Simulation summary

## Pr2InGe2 in P4/mbm
MACE-MPA-0 (machine-learned potential) results
cell volume (Z = 2): 254.6 Å³

## TaNbO5 in I4mm
GGA-PBEsol results
cell volume (Z = 2): 263.4 Å³